a-Si0.59B0.05N0.36 (2.596 g/cc)
functional: r2SCAN+rVV10
remark: a learned potential made the glass
Cahill minimum lattice thermal conductivity at 300 K: 1.3 W m-1 K-1
high-temperature minimum thermal conductivity (Cahill model): 1.8 W m-1 K-1
longitudinal sound velocity: 8.77 km/s
transverse sound speed cT: 5.06 km/s

a-La2O3-HfO2-Ta2O5 (40 mol% HfO2 and 6.4 mol% Ta2O5, balance La2O3)
functional: r2SCAN+rVV10
remark: a learned potential made the glass
Cahill minimum lattice thermal conductivity at 300 K: 0.75 W m-1 K-1
high-temperature minimum thermal conductivity (Cahill model): 0.81 W m-1 K-1
longitudinal sound velocity: 4.53 km/s
transverse sound speed cT: 2.21 km/s

a-ZnO-WO3-GeO2 (20 mol% WO3 and 18 mol% GeO2, balance ZnO)
functional: r2SCAN+rVV10
remark: a learned potential made the glass
Cahill minimum lattice thermal conductivity at 300 K: 0.80 W m-1 K-1
high-temperature minimum thermal conductivity (Cahill model): 0.86 W m-1 K-1
longitudinal sound velocity: 4.16 km/s
transverse sound speed cT: 2.14 km/s

a-In2O3-Ga2O3-Al2O3-ZnO (34.6 mol% Ga2O3, 13.1 mol% ZnO and 12.1 mol% Al2O3, balance In2O3)
functional: r2SCAN+rVV10
remark: a learned potential made the glass
Cahill minimum lattice thermal conductivity at 300 K: 0.99 W m-1 K-1
high-temperature minimum thermal conductivity (Cahill model): 1.1 W m-1 K-1
longitudinal sound velocity: 5.30 km/s
transverse sound speed cT: 2.73 km/s